Computed values

HSE06 with spin–orbit coupling predicts that n-type conduction in rhombohedral LaYO2 (R-3m) has a Seebeck coefficient at 900 K and a carrier concentration of 1e+18 cm⁻³ of -15 μV/K, a Seebeck coefficient at 900 K and a carrier concentration of 1e+19 cm⁻³ of -16 μV/K, a Seebeck coefficient at 900 K and a carrier concentration of 1e+20 cm⁻³ of -26 μV/K and a Seebeck coefficient at 900 K and a carrier concentration of 1e+21 cm⁻³ of -72 μV/K.
HSE06 with spin–orbit coupling gives n-type conduction in calcite-type InBO3 a Seebeck coefficient at 900 K and a carrier concentration of 1e+18 cm⁻³ of -538 μV/K, a Seebeck coefficient at 900 K and a carrier concentration of 1e+19 cm⁻³ of -341 μV/K and a Seebeck coefficient at 900 K and a carrier concentration of 1e+20 cm⁻³ of -158 μV/K.
r2SCAN with spin–orbit coupling gives electrons in Cu2MgO4 (I41/a) (remark: The undoped crystal's own electrons and holes change the coefficient by 10 μV/K or more up to 10¹⁹ per cm³ at 900 K, and the second set's often at heavier doping and lower temperature too. Those values hang on the gap, and on giving electrons and holes the same relaxation time. r2SCAN usually makes a gap too narrow) a Seebeck coefficient at 900 K and a carrier concentration of 1e+18 cm⁻³ of -412 μV/K, a Seebeck coefficient at 900 K and a carrier concentration of 1e+19 cm⁻³ of -485 μV/K, a Seebeck coefficient at 900 K and a carrier concentration of 1e+20 cm⁻³ of -328 μV/K and a Seebeck coefficient at 900 K and a carrier concentration of 1e+21 cm⁻³ of -143 μV/K.
HSE06 with spin–orbit coupling gives holes in HgGa2Se2 (R-3m) a Seebeck coefficient at 900 K and a carrier concentration of 1e+18 cm⁻³ of 634 μV/K, a Seebeck coefficient at 900 K and a carrier concentration of 1e+19 cm⁻³ of 436 μV/K, a Seebeck coefficient at 900 K and a carrier concentration of 1e+20 cm⁻³ of 249 μV/K and a Seebeck coefficient at 900 K and a carrier concentration of 1e+21 cm⁻³ of 124 μV/K.
HSE06 with spin–orbit coupling gives n-type conduction in spinel MgIn2S4 a Seebeck coefficient at 900 K and a carrier concentration of 1e+18 cm⁻³ of -616 μV/K, a Seebeck coefficient at 900 K and a carrier concentration of 1e+19 cm⁻³ of -418 μV/K, a Seebeck coefficient at 900 K and a carrier concentration of 1e+20 cm⁻³ of -227 μV/K and a Seebeck coefficient at 900 K and a carrier concentration of 1e+21 cm⁻³ of -80 μV/K.
HSE06 with spin–orbit coupling gives electrons in HfZrO4 (I41/a) a Seebeck coefficient at 900 K and a carrier concentration of 1e+18 cm⁻³ of -720 μV/K, a Seebeck coefficient at 900 K and a carrier concentration of 1e+19 cm⁻³ of -522 μV/K, a Seebeck coefficient at 900 K and a carrier concentration of 1e+20 cm⁻³ of -332 μV/K and a Seebeck coefficient at 900 K and a carrier concentration of 1e+21 cm⁻³ of -178 μV/K.
r2SCAN with spin–orbit coupling predicts that p-type transport in monoclinic AuBS2 (C2/c) has a Seebeck coefficient at 900 K and a carrier concentration of 1e+18 cm⁻³ of 662 μV/K, a Seebeck coefficient at 900 K and a carrier concentration of 1e+19 cm⁻³ of 465 μV/K, a Seebeck coefficient at 900 K and a carrier concentration of 1e+20 cm⁻³ of 270 μV/K and a Seebeck coefficient at 900 K and a carrier concentration of 1e+21 cm⁻³ of 97 μV/K.
HSE06 with spin–orbit coupling predicts that holes in NbO(PO4) (P4/n) has a Seebeck coefficient at 900 K and a carrier concentration of 1e+18 cm⁻³ of 857 μV/K, a Seebeck coefficient at 900 K and a carrier concentration of 1e+19 cm⁻³ of 659 μV/K, a Seebeck coefficient at 900 K and a carrier concentration of 1e+20 cm⁻³ of 460 μV/K and a Seebeck coefficient at 900 K and a carrier concentration of 1e+21 cm⁻³ of 263 μV/K.